DFT results

delafossite CuTaN$_{2}$ in R$\bar{3}$m by HSE06+SOC -> undoped Seebeck coefficient at 900 K in the density-of-states scattering model 568 μV/K
Zr2Ni2AlBi in I-42d, #122 by HSE06+SOC -> undoped Seebeck coefficient at 600 K in the density-of-states scattering model -567 μV/K, undoped Seebeck coefficient at 900 K in the density-of-states scattering model -401 μV/K
BaZnPF in P4/nmm by HSE06+SOC -> undoped Seebeck coefficient at 600 K in the density-of-states scattering model -963 μV/K, undoped Seebeck coefficient at 900 K in the density-of-states scattering model -653 μV/K
CsS$_{3}$ in P$\bar{1}$ by r²SCAN+SOC -> undoped Seebeck coefficient at 900 K in the density-of-states scattering model -332 μV/K
AgIn2PSe2 in I-4m2 by r²SCAN+SOC (remark: The undoped crystal's own electrons and holes change the coefficient by 10 μV/K or more up to 10¹⁹ per cm³ at 600 K and up to 10¹⁹ at 900 K, and the second set's often at heavier doping and lower temperature too. Those values, of which some even have their sign reversed, hang on the gap, and on giving electrons and holes the same relaxation time. r2SCAN usually makes a gap too narrow. HSE06 gives these bands a gap of 0.81 eV) -> undoped Seebeck coefficient at room temperature in the density-of-states scattering model -530 μV/K, undoped Seebeck coefficient at 600 K in the density-of-states scattering model -240 μV/K, undoped Seebeck coefficient at 900 K in the density-of-states scattering model -150 μV/K
ZnAl2Te3Se in P1 by r²SCAN+SOC -> undoped Seebeck coefficient at 900 K in the density-of-states scattering model -974 μV/K
InSbSe$_{3}$ in Cmc2$_{1}$ by HSE06+SOC -> undoped Seebeck coefficient at room temperature in the density-of-states scattering model -617 μV/K, undoped Seebeck coefficient at 600 K in the density-of-states scattering model -353 μV/K, undoped Seebeck coefficient at 900 K in the density-of-states scattering model -264 μV/K
CuGa3P2Se2 in P-4m2 by r²SCAN+SOC (remark: The undoped crystal's own electrons and holes change the coefficient by 10 μV/K or more up to 10¹⁹ per cm³ at 900 K, and the second set's often at heavier doping and lower temperature too. Those values hang on the gap, and on giving electrons and holes the same relaxation time. r2SCAN usually makes a gap too narrow. HSE06 gives these bands a gap of 1.53 eV) -> undoped Seebeck coefficient at 600 K in the density-of-states scattering model -664 μV/K, undoped Seebeck coefficient at 900 K in the density-of-states scattering model -442 μV/K
Al$_{2}$GeSe in I$\bar{4}$2d by HSE06+SOC -> undoped Seebeck coefficient at 900 K in the density-of-states scattering model -927 μV/K
Ba$_{2}$SrCaTe$_{4}$ in P2/m by HSE06+SOC -> undoped Seebeck coefficient at 900 K in the density-of-states scattering model -178 μV/K
LiSmCu$_{2}$P$_{2}$ in P$\bar{3}$m1 by r²SCAN+SOC (remark: The undoped crystal's own electrons and holes change the coefficient by 10 μV/K or more up to 10²¹ per cm³ at 300 K, up to 10²¹ at 600 K and up to 10²¹ at 900 K, and the second set's often at heavier doping and lower temperature too. Those values, of which some even have their sign reversed, hang on the overlap, and on giving electrons and holes the same relaxation time. r2SCAN can close a real gap. In the DFT code and without spin-orbit coupling, HSE06 gives these bands no gap) -> undoped Seebeck coefficient at room temperature in the density-of-states scattering model -6 μV/K, undoped Seebeck coefficient at 600 K in the density-of-states scattering model -10 μV/K, undoped Seebeck coefficient at 900 K in the density-of-states scattering model -10 μV/K
Y2MgSe4 in Fd-3m by r²SCAN+SOC -> undoped Seebeck coefficient at 900 K in the density-of-states scattering model -872 μV/K